At the PET-OMAD-S (machine-learned potential) level, Sn3SrZn (space group I4mm, tetragonal) shows a volume of the unit cell of 269.3 Å³, a number of formula units Z of 2 and a volume per atom of 26.93 Å³.